DFT results

At the r²SCAN+rVV10 level, MoTe [R3̄, no. 148] shows an enthalpy of formation of -0.2 eV atom⁻¹.